NaSbPo2 in C2/c, no. 15; r²SCAN+rVV10; average QTAIM atomic volume of Na 10.4 Å³; average QTAIM atomic volume of Sb 30.1 Å³; average QTAIM atomic volume of Po 47.9 Å³
Cd4HgTe5 in Cm, (010) surface, 4.6 Å film; DFT-PBEsol; surface energy γ 0.21 J m-2
Li2ZnSnSe4 in Pc, no. 7, zinc on the tin site (Zn_Sn), in the growth that favours it most; r²SCAN with HSE06 band edges (remark: further charges may be stable); ΔEf(q = +2) with the Fermi energy at the VBM 1.12 eV; ΔEf(q = 0) with the Fermi energy at the VBM 1.75 eV; ΔEf(q = -1) with the Fermi energy at the VBM 2.59 eV; ΔEf(q = -2) with the Fermi energy at the VBM 4.06 eV
BaAg2SnSeS3 in P1, no. 1; r²SCAN + spin-orbit coupling (remark: The undoped crystal's own electrons and holes change the coefficient by 10 μV/K or more up to 10¹⁸ per cm³ at 900 K, and the second set's often at heavier doping and lower temperature too. Those values hang on the gap, and on giving electrons and holes the same relaxation time. r2SCAN usually makes a gap too narrow. HSE06 gives these bands a gap of 1.21 eV); intrinsic carrier concentration at 600 K 2.6e+16 cm⁻³; intrinsic carrier concentration at 900 K 4.7e+17 cm⁻³
Sc4RuRh in P4/mmm, no. 123; DFT (r2SCAN); lowest-energy plasmon 12.58 eV; −ε′/ε″ (633 nm) 0.04; solar absorptivity of the opaque material 47 %; T_lum (film thickness 10 nm) 36 %
cubic PbSe(110) with a cubic TbHg(110) overlayer; r²SCAN+rVV10 (remark: this method failed a lab check: work of separation); work of separation 1.42 J m-2
EuAsO3 in P21/m; DFT (r2SCAN); closest As–O contact distance 1.76 Å; closest Eu–O contact distance 2.49 Å
Ra2LuIrO6 in Fm-3m; DFT (r2SCAN); maximum oxygen nuclear quadrupole resonance (NQR) frequency 1.49 MHz